Calculated properties

Task: estimate the r²SCAN result for Sr3YIrO6 (R-3c).
Answer: G-modulus 62.9 GPa, modulus of elasticity 160 GPa, Poisson's ratio (μ) 0.28, mass density 6.76 g/cm³, bulk modulus −V(∂P/∂V) 118 GPa and universal anisotropy index (5G_V/GR + KV/KR − 6) 0.35

Task: estimate the r2SCAN+rVV10 result for CsK4CuAs2 (P6_3/mmc).
Answer: G-modulus 8 GPa and modulus of elasticity 20 GPa

Q: What does r2SCAN+rVV10 give for La2IrTe (R3m)?
A: The G-modulus is 25.7 GPa, the modulus of elasticity is 68.5 GPa, the Poisson's ratio (μ) is 0.33, the mass density is 8.22 g/cm³, the bulk modulus −V(∂P/∂V) is 68.0 GPa and the universal anisotropy index (5G_V/GR + KV/KR − 6) is 0.13.

Q: What does r2SCAN+rVV10 give for LiRh8CuIn10 (P4/m)?
A: The G-modulus is 40 GPa and the modulus of elasticity is 109 GPa.

Q: What does r2SCAN+U give for CoSc2SnO6 (R3)?
A: The G-modulus is 72.0 GPa, the modulus of elasticity is 191 GPa, the Poisson's ratio (μ) is 0.32, the mass density is 5.21 g/cm³, the bulk modulus −V(∂P/∂V) is 178 GPa and the universal anisotropy index (5G_V/GR + KV/KR − 6) is 0.14.

Q: What does r2SCAN+rVV10 give for Rb3NbS4 (Pnma)?
A: The G-modulus is 8.8 GPa, the modulus of elasticity is 23.0 GPa, the Poisson's ratio (μ) is 0.31, the mass density is 3.15 g/cm³, the bulk modulus −V(∂P/∂V) is 19.8 GPa and the universal anisotropy index (5G_V/GR + KV/KR − 6) is 0.19.

Q: What does r2SCAN+U give for Mg3NiFe2Sc2Mo4O16 (P2/m)?
A: The G-modulus is 64 GPa and the modulus of elasticity is 171 GPa.

Task: estimate the r2SCAN+rVV10 result for K2HgSiTe4 (I-42m).
Answer: G-modulus 12 GPa and modulus of elasticity 31 GPa

Q: What does r²SCAN give for HfNiIrGa (F-43m)?
A: The G-modulus is 48.2 GPa, the modulus of elasticity is 134 GPa, the Poisson's ratio (μ) is 0.39, the mass density is 13.9 g/cm³, the bulk modulus −V(∂P/∂V) is 201 GPa and the universal anisotropy index (5G_V/GR + KV/KR − 6) is 3.3.

Task: estimate the r2SCAN+U result for V4O7F5 (P1).
Answer: G-modulus 39.5 GPa, modulus of elasticity 79.8 GPa, Poisson's ratio (μ) 0.01, mass density 3.40 g/cm³, bulk modulus −V(∂P/∂V) 21.0 GPa and universal anisotropy index (5G_V/GR + KV/KR − 6) 1.5

Q: What does r²SCAN give for ternary skutterudite Rh2Ge3S3 (R-3)?
A: The G-modulus is 77 GPa and the modulus of elasticity is 190 GPa.

Task: estimate the GGA-PBEsol result for HfTiCN (R-3m).
Answer: G-modulus 191 GPa and modulus of elasticity 463 GPa

Q: What does r2SCAN+rVV10 give for TaS3 (P21/m)?
A: The G-modulus is 37.2 GPa, the modulus of elasticity is 93.0 GPa, the Poisson's ratio (μ) is 0.25, the mass density is 6.37 g/cm³, the bulk modulus −V(∂P/∂V) is 54.1 GPa and the universal anisotropy index (5G_V/GR + KV/KR − 6) is 3.7.
Experimentally, TaS3 (monoclinic, P21/m) has a density of 6.2 g/cm³ (X-ray diffraction). Experimentally, TaS3 (orthorhombic, C2221) has a Young's modulus of 350 GPa (298 K, along chain axis, vibrating reed).

Task: estimate the r²SCAN result for LaZnSbO (P4/nmm).
Answer: G-modulus 27.3 GPa, modulus of elasticity 71.9 GPa, Poisson's ratio (μ) 0.32, mass density 6.62 g/cm³, bulk modulus −V(∂P/∂V) 64.2 GPa and universal anisotropy index (5G_V/GR + KV/KR − 6) 1.7

Task: estimate the r²SCAN result for filled skutterudite NdFe4Sb12.
Answer: G-modulus 60 GPa and modulus of elasticity 143 GPa

Q: What does r²SCAN give for Zr3Cu4Si2 (P-62m)?
A: The G-modulus is 83.8 GPa, the modulus of elasticity is 212 GPa, the Poisson's ratio (μ) is 0.26, the mass density is 7.00 g/cm³, the bulk modulus −V(∂P/∂V) is 150 GPa and the universal anisotropy index (5G_V/GR + KV/KR − 6) is 0.51.

Q: What does r²SCAN give for MgPt2In (P4/mmm)?
A: The G-modulus is 66.5 GPa, the modulus of elasticity is 175 GPa, the Poisson's ratio (μ) is 0.31, the mass density is 13.3 g/cm³, the bulk modulus −V(∂P/∂V) is 156 GPa and the universal anisotropy index (5G_V/GR + KV/KR − 6) is 0.28.

Q: What does r²SCAN give for HfMn2Pd9 (P4/mmm)?
A: The G-modulus is 67.1 GPa, the modulus of elasticity is 178 GPa, the Poisson's ratio (μ) is 0.32, the mass density is 11.4 g/cm³, the bulk modulus −V(∂P/∂V) is 169 GPa and the universal anisotropy index (5G_V/GR + KV/KR − 6) is 0.93.

Q: What does r²SCAN give for TiNbWZn (P4mm)?
A: The G-modulus is 44.9 GPa, the modulus of elasticity is 124 GPa, the Poisson's ratio (μ) is 0.38, the mass density is 10 g/cm³, the bulk modulus −V(∂P/∂V) is 166 GPa and the universal anisotropy index (5G_V/GR + KV/KR − 6) is 0.41.

Task: estimate the r2SCAN+rVV10 result for VW4Se10 (R3m).
Answer: G-modulus 33.6 GPa, modulus of elasticity 82.5 GPa, Poisson's ratio (μ) 0.23, mass density 8.45 g/cm³, bulk modulus −V(∂P/∂V) 37.3 GPa and universal anisotropy index (5G_V/GR + KV/KR − 6) 5.1

Q: What does r²SCAN give for DyCr2Ge2 (I4/mmm)?
A: The G-modulus is 58.5 GPa, the modulus of elasticity is 146 GPa, the Poisson's ratio (μ) is 0.24, the mass density is 7.62 g/cm³, the bulk modulus −V(∂P/∂V) is 94.6 GPa and the universal anisotropy index (5G_V/GR + KV/KR − 6) is 0.26.

Task: estimate the r²SCAN result for Zr5TaSi4 (P4/m).
Answer: G-modulus 103 GPa, modulus of elasticity 252 GPa, Poisson's ratio (μ) 0.22, mass density 6.85 g/cm³, bulk modulus −V(∂P/∂V) 149 GPa and universal anisotropy index (5G_V/GR + KV/KR − 6) 0.23

Task: estimate the r2SCAN+rVV10 result for C9H6O7Sr (P-1).
Answer: G-modulus 12.9 GPa, modulus of elasticity 33.3 GPa, Poisson's ratio (μ) 0.29, mass density 2.23 g/cm³, bulk modulus −V(∂P/∂V) 20.3 GPa and universal anisotropy index (5G_V/GR + KV/KR − 6) 7.0

Q: What does r²SCAN give for Sr2MgAg4Sn3 (P-4m2)?
A: The G-modulus is 18.9 GPa, the modulus of elasticity is 50.8 GPa, the Poisson's ratio (μ) is 0.35, the mass density is 6.52 g/cm³, the bulk modulus −V(∂P/∂V) is 54.8 GPa and the universal anisotropy index (5G_V/GR + KV/KR − 6) is 0.53.